| formula | symmetry | theory | result |
|---|---|---|---|
| Ba2FeAs2 | No. 72 | r²SCAN+rVV10 | elastic tensor component C44 14.9 GPa; elastic tensor component C55 23.1 GPa; elastic tensor component C66 14.8 GPa |
| Ba5Ge2N6 | No. 15 | r²SCAN | elastic tensor component C44 29.8 GPa; elastic tensor component C55 31.8 GPa; elastic tensor component C66 25.0 GPa; elastic tensor component C15 -0.7 GPa; elastic tensor component C25 -8.9 GPa; elastic tensor component C35 -13.4 GPa |
| La4Pd3Al | No. 25 | r²SCAN | elastic tensor component C11 76.9 GPa; elastic tensor component C12 49.5 GPa; elastic tensor component C13 49.0 GPa; elastic tensor component C22 81.0 GPa; elastic tensor component C23 53.2 GPa; elastic tensor component C33 72.4 GPa |
| SrAg2InF8 | No. 2 | r²SCAN | elastic tensor component C11 56.3 GPa; elastic tensor component C12 43.4 GPa; elastic tensor component C13 51.6 GPa; elastic tensor component C22 121 GPa; elastic tensor component C23 54.3 GPa; elastic tensor component C33 133 GPa |
| LuV2O6 | No. 2 | r²SCAN+U | elastic tensor component C11 162 GPa; elastic tensor component C12 62.1 GPa; elastic tensor component C13 84.2 GPa; elastic tensor component C22 187 GPa; elastic tensor component C23 70.2 GPa; elastic tensor component C33 253 GPa |
| MnPt7 | Fm-3m | r²SCAN | elastic tensor component C11 322 GPa; elastic tensor component C12 212 GPa; elastic tensor component C44 84.1 GPa |
| Y6RuI10 | P-1 | r²SCAN+rVV10 | elastic tensor component C11 45.5 GPa; elastic tensor component C12 10.0 GPa; elastic tensor component C13 9.4 GPa; elastic tensor component C22 44.8 GPa; elastic tensor component C23 10.8 GPa; elastic tensor component C33 41.3 GPa |
| manganese(IV) oxide | No. 227 | r²SCAN+U | elastic tensor component C11 185 GPa; elastic tensor component C12 75.9 GPa; elastic tensor component C44 94.0 GPa |